Simulation summary

* cubic PbS (110)/tetragonal CuGaS2 (110) stack: r²SCAN+rVV10 W_sep 0.629 J/m^2, closest atomic contact across the interface 2.30 Å, interfacial dipole shift -1.28 eV
* In0.5Al0.5Sb/MgSe0.25Te0.75 on In0.5Al0.5Sb(110): HSE06 + SOC (remark: this method failed a lab check: barrier for electrons) conduction band offset Ec(MgSe0.25Te0.75) − Ec(In0.5Al0.5Sb) 0.304 eV
* SnCu4P10(11-20) surface in R3m, #160, terminated by a half layer of Cu2P6 over Cu2SnP4, from the bulk band edges: HSE06 hybrid DFT surface ionization potential 6.04 eV
* W5SrGe3 in C2/c, #15: r2SCAN meta-GGA D_calc 11.35 g/cm³, decomposition energy (negative if stable) 86 meV per atom, cohesive energy per atom 6.02 eV/atom, total DOS at the Fermi energy 0.30 per eV per atom
* PtTi2ZrN in P4/mmm, #123: r2SCAN meta-GGA CIELAB lightness L* 75, CIELAB a* 0.00, b* (CIELAB color) 0.00, C*ab 1
* Pb3ZrTiSnO9 in Cm, -1.5% biaxial strain in the (010) plane, other dimensions held: mBJ hole conductivity effective mass (directional harmonic mean) 0.768 mₑ
* CrCu2Se4 in I-42m, #121, ε_[001] = -1%, uniaxial: rev-vdW-DF2 strain energy per atom 0.270 meV per atom, uniaxial stress σ (positive in tension) -0.310 GPa
* Ruddlesden–Popper Ti2Sr3O7, niobium dopant on a titanium site (Nb_Ti): DD-RSH-CAM E(1+/0) - E_VBM 4.18 eV, E_CBM - E(1+/0) 0.48 eV
* Bi2AuIrBa in P2_1/m, #11: r²SCAN+rVV10 real part ε1 of the complex permittivity for 633 nm light -0.63, Im(ε) at 633 nm 15
* Ge2OF4 in Cc, #9, conduction-band electrons: r²SCAN + SOC Seebeck coefficient α for a doping density of 1e+18/cm³ at 900 K -708 uV/K, Seebeck coefficient α for a doping density of 1e+19/cm³ at 900 K -510 uV/K, Seebeck coefficient α for a doping density of 1e+20/cm³ at 900 K -312 uV/K, Seebeck coefficient α for a doping density of 1e+21/cm³ at 900 K -122 uV/K
* Bi2ZnTiO6 in Cm: r²SCAN+rVV10 me* along b 0.37 mₑ, electron effective mass at 19° from the c axis 0.52 mₑ, conduction-band effective mass 19° off the bc-plane normal 0.71 mₑ
* NiCo3La4 in Pmm2, #25: r2SCAN meta-GGA Co–Co nearest-neighbor distance 2.25 Å, nearest-neighbour Co–Ni distance 2.40 Å, nearest-neighbour La–Ni distance 2.95 Å, nearest-neighbour La–Co distance 2.99 Å
* SnIn3Ca2 in Pmm2, #25: r2SCAN meta-GGA ħω_p 5.39 eV, root-mean-square Fermi velocity 8.08 ×10⁵ m/s, product of resistivity and mean free path 14.6 ×10⁻¹⁶ Ω m², plasma frequency along the direction where it is lowest 5.00 eV, maximum Drude plasma frequency 5.94 eV, figure of merit ρλ along the optimal transport axis 12.9 ×10⁻¹⁶ Ω m²
* AuAg5Se4 in C2/m, #12: r2SCAN meta-GGA worst-axis resistivity scaling figure of merit ρ0 × λ 138 ×10⁻¹⁶ Ω m²
* AuPt2Ni3 in P4/mmm, #123: r2SCAN meta-GGA calculated SOC-corrected band gap 0.00 eV
* zinc oxide in P3m1, #156, +2.4% (0001) biaxial strain, out-of-plane dimension fixed: Tersoff (force field) lowest optical phonon frequency at Γ (imaginary shown as negative) 86.02 cm-1
* zircon-type scandium phosphate in I4_1/amd, #141: r2SCAN meta-GGA effective mass of electrons 4.30 mₑ
* Ag3Rh2Mg4 in P-3m1, #164: r2SCAN meta-GGA average QTAIM atomic volume of Mg 5.7 Å3, average QTAIM atomic volume of Rh 27.0 Å3, average QTAIM atomic volume of Ag 23.2 Å3
* Ni2RuW(100) surface in I4/mmm, #139, slab thickness = 5.4 Å: GGA-PBEsol surface energy σ 3.27 J/m^2
* VO3 in C2/m: r²SCAN+rVV10 effective mass of electrons 4.70 mₑ
* jeppeite (potassium hexatitanate): r2SCAN meta-GGA E_f -3.20 eV/atom
* Na3EuBi2S6 in C2/m: r2SCAN meta-GGA volume per atom 23.9 Å³/atom
* Ti8ON7 in Fm-3m, #225: r2SCAN meta-GGA average Bader charge of Ti 1.80 e, average Bader charge of O -1.45 e, average Bader charge of N -1.85 e
* PdCoP2O7 in C2, #5: r²SCAN+U D_calc 4.43 g/cm³
* Hf3MnRu2 in P4/mmm: r2SCAN meta-GGA average spin moment per Mn atom including induced moments 1.47 Bohr magnetons
* crystalline IrMo gate on a-HfSiO4: r²SCAN with HSE06 band edges (remark: a learned potential made the glass; doubtful) Schottky barrier to the valence band 4.141 eV
* AlK2CsO3 in C2/m, #12: r2SCAN meta-GGA energy above the ground-state hull 3 meV per atom, cohesive energy per atom 4.21 eV/atom, D_calc 3.60 g/cm³
* Ga5Sc3 in Cmcm, #63: r2SCAN meta-GGA worst-axis resistivity scaling figure of merit ρ0 × λ 24.5 ×10⁻¹⁶ Ω m²
* In3AuY3Ge2 in P-62m, #189: r2SCAN meta-GGA CIELAB lightness L* 78, CIELAB a* -2, b* (CIELAB color) -2, C*ab 3
* CaIn in Pm-3m, (211) surface: r2SCAN meta-GGA work function 3.29 eV
* Sb8Te3 in R-3m, #166: r²SCAN+rVV10 E_f -0.06 eV/atom
* ZnReHf2 in Fm-3m, #225: r2SCAN meta-GGA compression modulus 170 GPa